Simulation summary

crystal; space group; system; method; remark; result
Tl3LaTe2O9; P63/mmc; -; r2SCAN; -; "average Bader volume per Tl atom 27.0 Å3; average Bader volume per La atom 18.2 Å3; average Bader volume per Te atom 8.8 Å3; average Bader volume per O atom 14.6 Å3"
CuInS2; Pna21; holes; r2SCAN with spin–orbit coupling; The undoped crystal's own electrons and holes change the coefficient by 10 μV/K or more up to 10¹⁹ per cm³ at 600 K and up to 10²⁰ at 900 K, and the second set's often at heavier doping and lower temperature too. Those values, of which some even have their sign reversed, hang on the gap, and on giving electrons and holes the same relaxation time. r2SCAN usually makes a gap too narrow. HSE06 gives these bands a gap of 1.21 eV; "absolute Seebeck coefficient S(T = 300 K) at doping level N = 1e+18 cm⁻³ 583 μV K⁻¹; absolute Seebeck coefficient S(T = 300 K) at doping level N = 1e+19 cm⁻³ 388 μV K⁻¹; absolute Seebeck coefficient S(T = 300 K) at doping level N = 1e+20 cm⁻³ 208 μV K⁻¹; absolute Seebeck coefficient S(T = 300 K) at doping level N = 1e+21 cm⁻³ 78 μV K⁻¹"
Y2O2(O2); P21/c; -; r2SCANh; -; average volume per atom 12 A^3/atom
SrTl(100) (Pm-3m) on top of BaH2(100) (Pnma); -; -; r2SCAN+rVV10; this method failed a lab check: work of separation; ideal work of separation (W_sep) 0.954 J/m^2
a-Hf0.5Mg0.5O1.5; -; -; r2SCAN+rVV10; a learned potential made the glass; "average Born effective charge of Hf 4.70 e; average Born effective charge of Mg 2.09 e; average Born effective charge of O -2.26 e"
monoclinic Rb2Li2PbO4; C2/m; -; r2SCAN; -; "distance between the nearest lithium and oxygen atoms 1.93 Å; distance between the nearest lead and oxygen atoms 2.18 Å; distance between the nearest rubidium and oxygen atoms 2.95 Å"
BaCa5; P4/mmm; -; r2SCAN; -; bulk modulus K 16 GPa
orthorhombic ScZr2Ru; Immm; -; r2SCAN; -; "450 nm reflectance 52 %; 550 nm reflectance 56 %; 633 nm reflectance 55 %; 650 nm reflectance 55 %"
HfCuGe; P63/mmc; -; r2SCAN; -; "absolute value of eQV_zz/h at the copper nucleus 3.11 MHz; highest-frequency Cu NQR line 1.55 MHz; electric field gradient Vzz at Ge 3.69 ×10²¹ V/m²; asymmetry parameter of the electric field gradient at Ge 0.00; absolute value of eQV_zz/h at the germanium nucleus 17.5 MHz; highest-frequency Ge NQR line 2.91 MHz"
rhombohedral HfZrAuC; R3m; -; r2SCAN; -; "450 nm reflectance 43 %; 550 nm reflectance 43 %; 633 nm reflectance 51 %; 650 nm reflectance 53 %"
monoclinic Hf3Ni2Rh2As4; Pm; -; r2SCAN; metallic, and in good metals electrons carry most of the heat; "bulk-to-shear modulus ratio 2.42; longitudinal speed of sound 4.75 km s⁻¹; shear sound velocity 2.45 km s⁻¹; Debye sound velocity vD 2.75 km s⁻¹; characteristic Debye temperature Θ 321 K; κL,min 0.83 W/(m K)"
trigonal In3GaAl2P6; P3m1; -; HSE06; -; theoretical band gap Eg 1.7 eV
LiSb2Te4; R-3m; -; r2SCAN+rVV10; -; bulk modulus K 33 GPa
orthorhombic Sr7CaMn2Fe6O24; Amm2; -; r2SCAN+U; -; density of states at the Fermi level 0.12 per eV per atom
Mn4SnO8; C2/m; -; HSE06; -; theoretical band gap Eg 3.0 eV
tetragonal Sc8O5N; P4/mmm; -; PBEsol; -; bulk modulus K 157 GPa
orthorhombic Ti2NbAl3; Cmmm; -; PET-OMat-S (machine-learned potential); without LO-TO splitting; top zone-centre optical mode 303 cm^-1
PtCo3Al4; P4/mmm; -0.75% uniaxial strain along [110]; r2SCAN; -; strain averaged over the two transverse directions 0.218 %
Ba2Y2Ag2S4TeSe; Amm2; -; r2SCAN; -; ΔHf -1.8 eV/atom
K3Cr11S18; C2/m; at 300 K; r2SCAN; -; "κ-weighted median phonon group velocity for transport along the least conductive direction 1.9 km s⁻¹; median lifetime of heat-carrying phonons along the direction of lowest thermal conductivity 17 ps"
Ca2YZn3; P4/mmm; -; r2SCAN; -; average volume per atom 24 A^3/atom
rhombohedral Zr2Cu2Zn15; R-3m; -; r2SCAN; -; bulk modulus K 116 GPa
VWMoMn; P42/mmc; -; r2SCAN; -; "density of states within about 0.4 eV of the Fermi energy 0.497 states/eV per atom; energy per atom referenced to the F-43m atomic arrangement 9.030 meV per atom"
tetragonal AgCu2SbTe4; I-42m; -; r2SCAN+rVV10; -; "volume-normalized absorption cross section of a small nanosphere in water (400–700 nm) 14 μm²/μm³; volume-normalized absorption cross section of a small nanosphere in water (700–1350 nm) 6.4 μm²/μm³"